Calculated properties

Formula & Symmetry & Functional & Result \\
\hline
Ba2Ir2Zn & Immm & DFT (PBEsol) & longitudinal sound speed in the polycrystalline material 3.219 km s⁻¹; polycrystalline transverse sound velocity 1.522 km s⁻¹; Debye characteristic temperature from elastic data 176.8 K \\
Ag2MgSiTe4 & I-42m & HSE06 + SOC & undoped electrical conductivity over relaxation time along the a axis at 600 K 1.8e-05 ×10¹⁸ per Ω m s; undoped electrical conductivity over relaxation time along the a axis at 900 K 0.0022 ×10¹⁸ per Ω m s; intrinsic σ/τ along c at 600 K 1.5e-05 ×10¹⁸ per Ω m s; intrinsic σ/τ along c at 900 K 0.0015 ×10¹⁸ per Ω m s \\